With LDA, we obtain for InAlAsBi in #115 (remark: doubtful: it includes the strain energy of another functional's geometry) a ΔEf of -0.08 eV per atom.
With r²SCANh, we obtain for YNiAl in #189 a ΔEf of -0.60 eV per atom.
With r²SCAN+rVV10, we obtain for Gd3Sc2Al3O12 in #230 a B0 of 174 GPa. As measured, Gd3Sc2Al3O12 (Ia-3d) has a bulk modulus of 191.6 GPa (garnet).
Calculations on Ag5Cu3F12 in #189 with r²SCAN+U yield a μ_Cu of 0.80 Bohr magnetons.